DFT results

Q: What does r²SCAN+rVV10 give for Hg2PdCs2Cl8 in C2/m?
A: The unit cell volume (26 atoms) is 749.1 Å³.

Task: estimate the r²SCANh result for Cu15LiP16N32 in I-4.
Answer: unit cell volume 1217 Å³ and number of formula units Z 2

Q: What does r²SCAN give for Hf2N in R-3m?
A: The unit cell volume (hexagonal axes, Z = 3) is 139.4 Å³.

Q: What does r²SCAN+rVV10 give for RhBa6N in C2/m?
A: The unit-cell volume (Z = 2) is 698.2 Å³ and the volume per atom is 43.64 Å³.